Computed values

crystal & symmetry & method & result \\
\hline
ScO$_2$ (scandium dioxide) & I4$_1$/amd, #141 & r2SCAN+rVV10 & cell volume V (12 atoms) 165.1 Å³ \\
Cd$_2$SnS$_4$ & I-42m, #121 & PET-OMat-S (machine-learned potential) & cell volume V 388.8 Å³; number of atoms in the cell 14 \\
MgCd$_2$ZnTe$_4$ & Amm2, #38 & SG4 & cell volume V 517.4 Å³; number of formula units Z 2 \\
Fe$_2$O$_3$ (ferric oxide) & C2/m, #12 & r2SCAN+U & cell volume V 220.6 Å³; number of atoms in the cell 20 \\
Co4IrPt4 & C2/m & r²SCAN & cell volume V 243.2 Å³; number of atoms in the cell 18 \\
ordered Cd$_{0.5}$Zn$_{0.5}$Se & R3m, #160 & PBEsol & cell volume V (hexagonal axes) 302.3 Å³; number of atoms in the cell 12 \\
cubic lead titanate & Pm-3m, #221 & PBEsol & cell volume V (Z = 1) 60.40 Å³ \\
AuIn & P2$_1$/m, #11 & PET-OMat-S (machine-learned potential) & cell volume V (4 atoms) 87.23 Å³; volume per atom 21.81 Å³ \\
VW$_4$Si$_{10}$ & I4/mmm, #139 & r²SCAN & cell volume V 397.5 Å³; number of atoms in the cell 30 \\
InAlN2 & Pmn21 & PET-OMAD-S (machine-learned potential) & cell volume V 102.0 Å³; number of atoms in the cell 8; volume per atom 12.75 Å³ \\
Hg2Zn3STe4 & Cm & Stillinger-Weber (force field) & cell volume V 572.3 Å³; number of formula units Z 2 \\
ordered Ca$_2$Ir$_2$GaSi$_{0.5}$Ge$_{0.5}$ & I4mm, #107 & PBEsol & cell volume V (24 atoms) 482.0 Å³; volume per atom 20.08 Å³ \\
K2PdS2 & Pbam & PBEsol & cell volume V 239.1 Å³; number of formula units Z 2 \\
Zr & Fm-3m & PBEsol & cell volume V (4 atoms) 89.36 Å³; volume per atom 22.34 Å³ \\
Mg$_3$La$_2$O$_6$ & R3m, #160 & AM05 & cell volume V (hexagonal axes) 500.2 Å³; number of formula units Z 3 \\
Sr$_2$TiSnO$_6$ & P4mm, #99 & LDA & cell volume V 123.4 Å³; number of atoms in the cell 10 \\
tetragonal V$_2$O(PO$_4$) & - & r²SCAN & cell volume V (32 atoms) 359.0 Å³; volume per atom 11.22 Å³ \\
rhombohedral lead zirconate & R3m, #160 & WC & cell volume V (hexagonal axes, 15 atoms) 217.9 Å³ \\
PbCe2ThGe4O16 & P1 & r²SCAN & cell volume V 290.4 Å³; number of formula units Z 1 \\
W$_2$SO$_9$ & Cmmm, #65 & PBE & cell volume V 321.7 Å³; number of formula units Z 2 \\
Lu$_3$ScO$_6$ & Ia-3, #206 & r²SCAN & cell volume V 1070 Å³; number of atoms in the cell 80 \\
PrAlO$_3$ (praseodymium aluminate) & R-3c, #167 & rVV10 & cell volume V (hexagonal axes, Z = 6) 334.2 Å³ \\
antiperovskite Sc3AlC & Pm-3m & PET-OMAD-S (machine-learned potential) & cell volume V (Z = 1) 89.14 Å³ \\
NiLi$_8$ & I4/mmm, #139 & MACE-MPA-0 (machine-learned potential) & cell volume V 305.5 Å³; number of formula units Z 2; volume per atom 16.97 Å³ \\